Computed values

Mg2PH (#166) by PET-OMat-S (machine-learned potential) (remark: doubtful: it relaxed to a cell whose proportions differ from the given one's by over 8%) => lowest zone-center optical phonon frequency (negative if imaginary) -280.7 cm-1
MoAl3 (C2/m) by r²SCAN => ρλ figure of merit along the worst transport axis 971 ×10⁻¹⁶ Ω m²